orthorhombic potassium nickel oxide K3Ni2O4 (space group Cmcm, #63) by PBE → unit cell volume (Z = 4) 599.8 Å³
monoclinic ordered Hf0.25Ti0.75N (space group C2/m, #12) by GFN1-xTB (tight binding) → unit cell volume (32 atoms) 302.2 Å³
tetragonal copper chromium oxide Cu2CrO5 (space group I41/a, #88) by HSE06 → volume of the conventional unit cell (32 atoms) 372.8 Å³
C22H18CuLu2N2O18 (space group P-1) by r2SCAN+rVV10 → unit cell volume 623.7 Å³, number of atoms in the cell 63, volume per atom 9.900 Å³
cubic Ac-Hg-Sn compound AcHg2Sn (space group Fm-3m, #225) by r²SCAN → unit cell volume (16 atoms) 449.8 Å³
trigonal cesium antimony bromide (space group P-3m1, #164) by BEEF-vdW → volume of the conventional unit cell (Z = 1) 588.6 Å³
monoclinic lutetium tungsten nitride LuWN3 (space group C2/m, #12) by HSE06 → conventional cell volume 278.3 Å³, number of formula units Z 4, volume per atom 13.92 Å³
rhombohedral ordered ZnS0.375Se0.625 (space group R3m, #160) by HSE06 → unit cell volume (hexagonal axes) 1053 Å³, number of atoms in the cell 48